Computed values

At the r2SCAN+U level, TlFeCr2O8 (C2/m) shows a distance to the next valence band of its spin of 0.00 eV.